Computed values

* SiC: 4H-SiC with 1 C and 1 N added, and 2 Si removed, structure bcf83d: PBEsol energy from the start -0.63 eV
* ordered Cs0.5Rb0.5Cl4 (Pc, monoclinic), ε_biax = -1.5% in the (100) plane: GGA-PBE computed smallest direct gap 2.475 eV
* MgMn2GeN (P4/mmm, tetragonal): r²SCAN volume 13.8 Å³/atom
* Al4CON2 (Pm, monoclinic): HSE net moment 0.00 μB/atom
* SrMnF6 (R-3m, rhombohedral): r2SCAN+U largest atomic moment 2.49 μB, magnetisation 0.35 T, lead of parallel spins over the best other order 0.0 meV per magnetic atom
* B-vanadia: GGA-PBEsol (remark: doubtful) mean electron mass 1.22 m_e
* CaTiOF4 (P21/c, monoclinic): r²SCAN net moment 0.00 μB/atom
* NaCdBi (Pnma, orthorhombic): r2SCAN+rVV10 width of the hyperbolic range of photon energy 0.00 eV, chroma C* 4, lightness L* 75, redness a* 2, yellowness b* -4, share of sunlight that a flat surface absorbs 54 %